{"formula": "Hf6CrGa2", "sg": "P-62m", "xc": "r2SCAN", "net magnetic moment [μB per formula unit]": 0.00}
{"formula": "Sr(IO3)2·H2O", "sg": "C2/c", "xc": "r2SCAN", "total magnetic moment per formula unit [μB]": 0.00}
{"formula": "Be₂PdS₃", "sg": "P4₂/mmc", "xc": "r2SCAN", "net moment per formula unit [μB]": 0.00}
{"formula": "Mg2ZrN2", "sg": "P-3m1", "xc": "r2SCAN+rVV10", "total spin moment [μB/formula unit]": 0.00}
{"formula": "CoZnOTe", "sg": "P3m1", "xc": "LAK", "remark": "another spin order may be lower", "magnetic moment [μB per formula unit]": 2.62}
{"formula": "Hf₂TaNbC₄", "sg": "Imma", "xc": "r2SCAN", "magnetic moment [μB/formula unit]": 0.00}
{"formula": "GdCu₈Cd₃GaGe₃Te₄Se₁₂", "sg": "Pm", "xc": "r2SCAN", "remark": "the magnetic order is undecided", "magnetic moment per formula unit [μB]": 7.00}
{"formula": "La2ReO5", "sg": "I4/m", "xc": "r2SCAN+rVV10", "total magnetic moment per formula unit [μB]": 0.00}
{"formula": "CaZnIn", "sg": "Pnma", "xc": "r2SCAN", "magnetic moment [μB/formula unit]": 0.00}
{"formula": "Rh3PtSn", "sg": "P-1", "xc": "r2SCAN", "total magnetic moment [μB per formula unit]": 0.71}
{"formula": "epsilon-tricobalt nitride", "xc": "HSE06", "remark": "other calculations of this phase find no net moment", "total magnetic moment [μB/formula unit]": 4.00}
{"formula": "NbAuSn₂", "sg": "Amm2", "xc": "r2SCAN", "magnetic moment [μB per formula unit]": 0.00}
{"formula": "Li₂OsGa₂", "sg": "R3̄m", "xc": "r2SCAN", "total magnetic moment per formula unit [μB]": 0.00}
{"formula": "Ru₂IrPt₂Au₂", "sg": "I4/mmm", "xc": "r2SCAN", "magnetic moment [μB per formula unit]": 0.00}
{"formula": "LiBa₃LuSi₂N₆", "sg": "Cc", "xc": "r2SCAN", "total magnetic moment per formula unit [μB]": 0.00}
{"formula": "Mn3CoAl4", "sg": "P4/mmm", "xc": "LDA", "magnetic moment [μB/formula unit]": 6.78}